First-principles data

[hybrid DFT (HSE06)] cubic CaCrF₆ (Fm3̄m, #225): calculated energy band gap = 3.16 eV